Compound  Space group  System  Functional  Surface energy [J/m2]
(100)-oriented Ca$_{3}$Ga$_{4}$Ge$_{2}$ surface  C2/m, no. 12  half a plane of Ca termination above Ga  DFT-r2SCAN  0.94